r²SCAN gives Co6Al19(310) surface (space group C2/m) (no spin) an E_surf of 1.5 J m⁻².

r2SCAN+rVV10 gives the (001) surface of Sn2Te3 (space group Pnma) (remark: perhaps lowered by a distortion) an E_surf of 0.4 J m⁻².